At the r2SCAN, static, by perturbation theory level, CdNaBS3 [Cc, no. 9] shows a powder average of the second-order non-linear coefficient d at zero frequency of 11.95 pm/V and a largest static nonlinear optical coefficient d for parallel polarisations of 23.12 pm/V.